First-principles data

r2SCAN+U run on Cu4PtO5 [P2/m] finished: mean atoms-in-molecules (AIM) charge on Cu = 1.11 e, mean atoms-in-molecules (AIM) charge on Pt = 0.88 e, mean atoms-in-molecules (AIM) charge on O = -1.06 e
r2SCAN+rVV10 run on ordered Ta0.5Nb0.5Te2 [P-6m2] finished: Ta-site Vzz = -20.5 ×10²¹ V/m², η of the EFG at Ta = 0.00, Ta NQCC (absolute value) = 1572 MHz, frequency of the uppermost Ta NQR line = 337 MHz, Nb-site Vzz = -8.11 ×10²¹ V/m², η of the EFG at Nb = 0.00